Simulation summary

When MgAg2SiO4 [I-4] is calculated with r²SCAN+rVV10, the calculated density is 5.39 g/cc, the energy above the lowest-energy combination of other phases is 42 meV atom⁻¹ and the cohesive energy is 5.01 eV/atom.